formula & space group & functional & remark & C$_{66}$ [GPa] & observed \\
\hline
hcp Zn & P63/mmc & BLYP & it relaxed far from the starting structure & 47.8 & C66 = 63 GPa (single crystal) \\